DFT results

Compound & Space group & System & Theory & Remark & Result \\
\hline
CaAl$_{2}$Se$_{2}$S$_{2}$ & Cccm, no. 66 & evaluated at temperature T = 300 K & r2SCAN & - & intragrain lattice thermal conductivity along a for a grain size of 100 nm 2.6 W/mK; κ$_{L}$ ∥ b (within one 100 nm grain) 1.1 W/mK; lattice thermal conductivity along the c axis within a single 100 nm grain 0.90 W/mK \\
Hf2GaBi3 & P-4m2 & -1.5% biaxial strain in the (001) plane & r2SCAN & without LO-TO splitting & highest-frequency Γ mode without LO–TO splitting 181 cm^-1 \\
beta-magnesium silver antimonide & - & 121Sb Mössbauer spectrum & r2SCAN & - & δ$_{IS}$ (Sb, rel. to InSb) 0.57 mm/s; quadrupole coupling eQV_zz at the Sb site -2.69 mm/s; EFG V$_{zz}$ (Sb) 6.14 ×10²¹ V/m²; asymmetry parameter of the electric field gradient at Sb 0.00 \\
ThRu4P12 & Im-3 & - & r2SCAN & may be too low, without LO-TO splitting & highest phonon frequency ω$_{max}$ 480 cm^-1 \\
magnesium zirconium nitride MgZr$_{3}$N$_{4}$ & I4/mmm, no. 139 & - & r2SCAN & In frozen waves, with the same functional and other k-points, the mode nearest to the one at 174 cm⁻¹ lies at 200, so that frequency is doubtful & percent change in lattice parameter a per 1% change in volume 0.32; percent c-axis strain at 1% volumetric strain 0.36 \\
V12Al3C8 & P63/mcm & - & r2SCAN & - & avg. Im ε$_{inter}$ for λ from 800 to 2500 nm 34 \\
Mg$_{7}$InSn$_{2}$ intermetallic & I4/mmm, no. 139 & - & r2SCAN & - & 450 nm reflectance 69 %; 550 nm reflectance 64 %; 633 nm reflectance 60 %; 650 nm reflectance 60 % \\
thallium titanium oxide Tl$_{2}$TiO$_{3}$ & Pnma, no. 62 & electrons & r2SCAN + SOC & - & absolute Seebeck coefficient S(T = 300 K) at doping level N = 1e+18 cm⁻³ -395 μV/K; absolute Seebeck coefficient S(T = 300 K) at doping level N = 1e+19 cm⁻³ -206 μV/K; absolute Seebeck coefficient S(T = 300 K) at doping level N = 1e+20 cm⁻³ -70 μV/K; absolute Seebeck coefficient S(T = 300 K) at doping level N = 1e+21 cm⁻³ -34 μV/K \\
NaBaP$_{3}$O$_{6}$N$_{3}$H$_{3}$ & C2/m, no. 12 & - & r2SCAN & - & Ba quadrupolar coupling magnitude 34.5 MHz; highest NQR transition frequency for Ba 18.0 MHz \\
MnMoV2B4 & Pmm2 & - & r2SCAN & - & calculated density 6.64 g/cm^3; energy relative to competing phases 22 meV/atom; cohesion energy 6.06 eV per atom; total DOS at the Fermi energy 0.33 per eV per atom \\
C21H15FO2S & P21 & - & r2SCAN+rVV10 & - & number of electrons in occupied 2p states per C atom 2.8; occupied C 2p band center relative to the valence band maximum -4.98 eV; number of electrons in occupied 1s states per H atom 0.7; occupied H 1s band center relative to the valence band maximum -5.98 eV; number of electrons in occupied 2p states per O atom 4.5; occupied O 2p band center relative to the valence band maximum -4.13 eV \\
PdSnS & Pca21 & electrons & HSE06 + SOC & - & absolute Seebeck coefficient S(T = 600 K) at doping level N = 1e+18 cm⁻³ -194 μV/K; absolute Seebeck coefficient S(T = 600 K) at doping level N = 1e+19 cm⁻³ -317 μV/K; absolute Seebeck coefficient S(T = 600 K) at doping level N = 1e+20 cm⁻³ -177 μV/K; absolute Seebeck coefficient S(T = 600 K) at doping level N = 1e+21 cm⁻³ -63 μV/K \\
La3CuO6 & P2/m & - & r2SCAN & - & electron Fröhlich coupling constant 4.02; polaronic binding energy of a conduction electron 226 meV; hole Fröhlich coupling constant 3.71; E$_{bind}$ of the hole polaron 209 meV; effective mass of the hole polaron 6.3 m₀; mean LO phonon frequency ω$_{LO}$ 54 meV \\
calcium pentahydridoaluminate (CaAlH$_{5}$) & P2$_{1}$/c, no. 14 & holes & r2SCAN + SOC & - & absolute Seebeck coefficient S(T = 900 K) at doping level N = 1e+18 cm⁻³ 654 μV/K; absolute Seebeck coefficient S(T = 900 K) at doping level N = 1e+19 cm⁻³ 456 μV/K; absolute Seebeck coefficient S(T = 900 K) at doping level N = 1e+20 cm⁻³ 266 μV/K; absolute Seebeck coefficient S(T = 900 K) at doping level N = 1e+21 cm⁻³ 113 μV/K \\
silver orthothiophosphate (Ag$_{3}$PS$_{4}$) & P$\bar{4}$3n, no. 218 & - & r2SCAN + SOC & The undoped crystal's own electrons and holes change the coefficient by 10 μV/K or more up to 10¹⁸ per cm³ at 900 K, and the second set's often at heavier doping and lower temperature too. Those values hang on the gap, and on giving electrons and holes the same relaxation time. r2SCAN usually makes a gap too narrow. HSE06 gives these bands a gap of 1.86 eV & thermopower of the undoped material at 900 K assuming DOS-proportional scattering -654 μV/K \\
MgNiRhAl & F-43m & - & r2SCAN & - & atomic volume 13.2 Å3/atom \\
Sn$_{4}$Ge$_{7}$C$_{5}$ & Pm, no. 6 & - & r2SCAN & - & average DOS within approximately ±0.4 eV of the Fermi level 0.256 states/eV per atom \\
C$_{15}$H$_{23}$AlSi & P$\bar{1}$, no. 2 & - & r2SCAN+rVV10 & - & EFG V$_{zz}$ (Al) -5.98 ×10²¹ V/m²; asymmetry parameter of the electric field gradient at Al 0.63; Al quadrupolar coupling magnitude 21.2 MHz; highest NQR transition frequency for Al 5.96 MHz; EFG V$_{zz}$ (Si) -0.50 ×10²¹ V/m²; asymmetry parameter of the electric field gradient at Si 0.43 \\
cobalt rhodium iridium oxide CoRh$_{2}$IrO$_{8}$ & P2/m, no. 10 & - & r2SCAN+U & - & EFG V$_{zz}$ (Rh) -8.09 ×10²¹ V/m²; asymmetry parameter of the electric field gradient at Rh 0.07 \\
copper nickel selenide CuNi$_{3}$Se$_{8}$ & C2/m, no. 12 & - & r2SCAN & - & average partial charge on copper by Bader partitioning 0.50 e; average partial charge on nickel by Bader partitioning 0.49 e; average partial charge on selenium by Bader partitioning -0.25 e \\
MgMn$_{3}$Se$_{2}$Te$_{2}$ & P3m1, no. 156 & - & PBEsol+SOC & - & maximum local spin moment 4.384 μB; maximum absolute local orbital moment 0.025 μB \\
lithium praseodymium osmium oxide LiPr$_{2}$OsO$_{6}$ & P2$_{1}$/c, no. 14 & evaluated at temperature T = 600 K & r2SCAN & - & intragrain lattice thermal conductivity along a for a grain size of 100 nm 1.8 W/mK; κ$_{L}$ ∥ b (within one 100 nm grain) 1.4 W/mK; lattice thermal conductivity along the c axis within a single 100 nm grain 1.8 W/mK \\
lutetium copper oxide Lu$_{3}$CuO$_{6}$ & P$\bar{1}$, no. 2 & +1.5% uniaxial strain parallel to [010] & WC & - & theoretical E$_{g}$ 0.40 eV \\
Rb4RuO4 & C2/m & +1.12% shear strain between [100] and [010] & HSE06 & without LO-TO splitting & highest-frequency Γ mode without LO–TO splitting 717 cm^-1 \\
Ba$_{2}$Ca(BO$_{3}$)$_{2}$ & C2/m, no. 12 & - & r2SCAN & - & EFG V$_{zz}$ (Ba) 13.3 ×10²¹ V/m²; asymmetry parameter of the electric field gradient at Ba 0.10; Ba quadrupolar coupling magnitude 76.1 MHz; highest NQR transition frequency for Ba 38.1 MHz; EFG V$_{zz}$ (Ca) -1.72 ×10²¹ V/m²; asymmetry parameter of the electric field gradient at Ca 0.13 \\
Ca$_{4}$BiSbN & I4mm, no. 107 & 121Sb Mössbauer spectrum & r2SCAN+rVV10 & - & δ$_{IS}$ (Sb, rel. to InSb) 1.24 mm/s \\
Y$_{4}$NiPd$_{3}$ intermetallic & Pm, no. 6 & - & r2SCAN & - & bandwidth of hyperbolic dispersion 0.00 eV; avg. Im ε$_{inter}$ for λ from 800 to 2500 nm 34 \\
MgZn$_{3}$TeSe$_{3}$ & Pm, no. 6 & - & HSE06 & - & calculated density 4.779 g/cm^3; mean nearest-neighbor separation 2.512 angstrom; unit-cell parameter a 5.875 angstrom; b 4.161 angstrom; cell length c 8.316 angstrom; angle β between the conventional lattice vectors a and c 90.07 ° \\
BaPd$_{2}$Zn$_{2}$ intermetallic & Fddd, no. 70 & - & r2SCAN & - & atomic volume 22.4 Å3/atom \\
potassium thallium molybdenum oxide KTlMo$_{2}$O$_{8}$ & P$\bar{3}$m1, no. 164 & - & r2SCAN shifted to the HSE06 gap & - & long-wavelength refractive index 1.86; high-frequency relative permittivity 3.46; RI at 589 nm 1.90; long-wavelength Δn 0.035; refractive-index anisotropy at 589 nm 0.035; V$_{d}$ 27 \\
Rb2LiRuBr6 & C2/m & - & r2SCAN+rVV10 shifted to the HSE06 gap & - & theoretical blueshift of the absorption onset from the bandgap 0.12 eV; photon energy at which the direct absorption coefficient reaches 10 μm⁻¹ 3.49 eV; direct-transition absorption coefficient α(589 nm) 3.0 per μm; η$_{max}$ of an ideal 0.5 μm thick solar cell (direct transitions only) 13.0 % \\
C$_{14}$H$_{10}$Cl$_{2}$N$_{2}$ & P2$_{1}$/c, no. 14 & - & r2SCAN+rVV10 & - & energy above hull (E$_{hull}$) 350 meV/atom; cohesion energy 5.10 eV per atom; calculated density 1.55 g/cm^3 \\